DFT results

With r2SCAN, we obtain for scandium manganese boride (ScMn₁₁B) (P1, #1) a nearest neighbours (Mn–B) of 2.29 Å, a nearest neighbours (Mn–Mn) of 2.32 Å and a nearest neighbours (Sc–Mn) of 2.98 Å.